Computed values

* WMo3Se4Te4 (Pmm2), In substituting for Mo (site 3 of 3), 1 in 6: rVV10 (remark: doubtful: the moment doesn't fit the electron count, so bands are partly filled on this k-mesh) calculated energy gap between occupied and unoccupied states 0.000 eV